First-principles data

intermetallic SrRh₂Sn₂ (space group P4/nmm, tetragonal) by DFT-r2SCAN -> Bader volume averaged over Sr sites 18.8 Å^3, Bader volume averaged over Rh sites 23.7 Å^3, Bader volume averaged over Sn sites 22.3 Å^3
Ca₂Ni₄Ge₃P (space group P4̄m2, tetragonal) by DFT-r2SCAN -> Bader volume averaged over Ca sites 12.8 Å^3, Bader volume averaged over Ni sites 14.5 Å^3, Bader volume averaged over Ge sites 18.6 Å^3, Bader volume averaged over P sites 18.2 Å^3